Calculated properties

DFT-PBEsol gives hafnium germanate (Cmmm, orthorhombic) a polycrystalline transverse sound velocity of 3.794 km s⁻¹ and a θD^el of 566.3 K.

DFT-r2SCAN gives Co₂PdRhSe₆ (R3, rhombohedral) a magnetization of 0.068 T and a Fermi-level spin polarization of 71 %.

SOGGA11 predicts that Cd₆Rh₂Pt (P3̄m1, trigonal) has a D(E) averaged from about 0.2 eV below to about 0.2 eV above EF of 0.418 states/eV per atom.

DFT-r2SCAN predicts that ScZrTaO₆ (P4₂nm, tetragonal) ((001) plane strained biaxially by -1.2%) (remark: without LO-TO splitting) has a highest phonon wavenumber at q = 0 (without LO–TO splitting) of 849 cm⁻¹.

r²SCAN+rVV10 predicts that ZrTiHSe (P4/nmm) has a ρ_calc of 5.98 g/cm³, a cohesive energy of the solid of 4.89 eV per atom and a total density of states (TDOS) at EF of 0.342 per eV per atom.

r²SCAN+DMFT at 600 K with a fixed double counting, paramagnetic gives VNi₂Bi (P6₃/mmc, hexagonal) (double counting: fixed, bands: r2scan, kelvin: 600) a charge gap of the paramagnetic DMFT solution of 0.0 eV.

r²SCAN with HSE06 band edges predicts that a Nb dopant on a Hf site in K₂HfH₆ (P6̄2m, hexagonal) (equilibrated with the crystal's decomposition phases) has a defect formation energy at the valence band maximum (q = +1) of -1.99 eV, a defect formation energy at the valence band maximum (q = 0) of 1.80 eV and a defect formation energy at the valence band maximum (q = -1) of 5.95 eV.

DFT-r2SCAN gives YZr₃Zn₈ (P3m1, trigonal) a plasma energy of 3.12 eV, a √⟨v_F²⟩ of 3.52 ×10⁵ m/s, a ρλ of 19.7 ×10⁻¹⁶ Ω m², a lowest free-carrier plasma energy of 2.83 eV, a largest principal plasma frequency of 3.25 eV and a resistivity–mean free path product along the best axis of 18.8 ×10⁻¹⁶ Ω m².

DFT-r2SCAN predicts that ScTi₂P (Cmcm, orthorhombic) has a calculated VBM–CBM gap of 0.00 eV.

r²SCAN+rVV10 predicts that K₂AgU₂Se₆ (C2/m, monoclinic) has an electron DOS mass mde of 2.9 mₑ, a CB effective density of states at 300 K of 1.2e+20 cm^-3, an E(next same-spin CB) − E(lowest CB) of 0.02 eV, a spin splitting between the conduction band edges of 1.06 eV, an effective mass of holes of 1.5 mₑ and a hole density-of-states effective mass of 1.9 mₑ.

MS0 predicts that Pb2CdSn3S6 (C2/m) has a mh* (harmonic average over directions) of 0.203 mₑ.

r²SCAN with HSE06 band edges gives a Se-on-Zn antisite in Zn₃Se₂S (Cc, monoclinic) (Wyckoff position 4a at (0.0, 0.24, 0.51), chemical potentials most favourable to the defect) (remark: further charges may be stable) a defect formation energy at the valence band maximum (q = +2) of 1.09 eV, a defect formation energy at the valence band maximum (q = +1) of 1.29 eV, a defect formation energy at the valence band maximum (q = 0) of 2.06 eV, a defect formation energy at the valence band maximum (q = -1) of 4.02 eV and a defect formation energy at the valence band maximum (q = -2) of 5.95 eV.

r²SCAN+U gives Sr₃NiPtO₆ (R3̄c, rhombohedral) a stiffness coefficient c11 of 204 GPa, a stiffness coefficient c12 of 79.9 GPa, a stiffness coefficient c13 of 69.7 GPa, a stiffness coefficient c33 of 249 GPa, a stiffness coefficient c44 of 58.2 GPa and a stiffness coefficient c14 of 8.2 GPa.

r²SCAN+rVV10 with HSE06 band edges gives Pm-3m HfRu(100) on I4/m Ga2Te5(101), fit 2 (remark: this method failed a lab check: a barrier's change between two metals on one substrate) a barrier height ΦBn of 1.11 eV and a barrier height ΦBp of 0.389 eV.

DFT-r2SCAN predicts that Ca₂Ru₃Ir₂B₄ (Fmmm, orthorhombic) has a B0 of 178 GPa.

r²SCAN+rVV10 with HSE06 band edges gives Cmcm TlI(001) on P63/mmc BN(0001) a barrier height for holes going from TlI to BN of 1.31 eV and a barrier height for electrons going from BN to TlI of -1.95 eV.

r²SCAN+rVV10 predicts that LaYTe₂ (R3m, rhombohedral) (remark: metallic, and in good metals electrons carry most of the heat) has a bulk modulus divided by modulus of rigidity of 1.91, a longitudinal elastic wave velocity (vl) of 4.08 km s⁻¹, a transverse elastic wave velocity vt of 2.27 km s⁻¹, a mean sound speed of 2.52 km s⁻¹, a Debye temperature of 238 K and a κ_min of 0.48 W m⁻¹ K⁻¹.

r²SCAN+U and HSE06 predicts that Ba₂FeUO₆ (Fm3̄m, cubic) has an optical dielectric constant of 4.63, an ionic contribution to the dielectric constant of 20.8, a refractive index of 2.15, a Δn of 0.000, a normal-incidence reflectivity from ε∞ of 0.133 and an electronic polarisability of 19.2 Å³ per formula unit.

DFT-r2SCAN gives La₃Pt₄In₂Ge₂ (P3̄m1, trigonal) a 4p orbital population per Ge atom (occupied states) of 3.0 and a barycentre of the filled part of the Ge 4p band referenced to the Fermi energy of -2.60 eV.

DFT-PBEsol predicts that FeRh₄Si₂ (R3̄m, rhombohedral) has a ρ (I ∥ a) at 300 K of 9.4 μΩ-cm and a ρc(300 K) of 12 μΩ-cm.

DFT-r2SCAN predicts that the (101) face of NiPd₂ (I4/mmm, tetragonal) (top layer Pd, then Pd) has a workfunction of 4.66 eV.

HSE06 with spin–orbit coupling predicts that electron transport in ordered MgSe₀.₈S₀.₂ (Immm, orthorhombic) has a 300 K Seebeck coefficient when doped to 1e+18 carriers per cubic centimeter of -435 μV K⁻¹, a 300 K Seebeck coefficient when doped to 1e+19 carriers per cubic centimeter of -242 μV K⁻¹ and a 300 K Seebeck coefficient when doped to 1e+20 carriers per cubic centimeter of -85 μV K⁻¹.

r²SCAN+rVV10 gives Sr₂HoPaBi₄ (P2/m, monoclinic) a nearest-neighbour bond length d(Pa–Bi) of 3.10 Å, a nearest-neighbour bond length d(Ho–Bi) of 3.15 Å and a nearest-neighbour bond length d(Sr–Bi) of 3.36 Å.

DFT-r2SCAN gives Mg₅Pt₄Zn₄ (I4/m, tetragonal) an average Bader volume of Mg of 6.3 Å³, an average Bader volume of Pt of 32.8 Å³ and an average Bader volume of Zn of 13.9 Å³.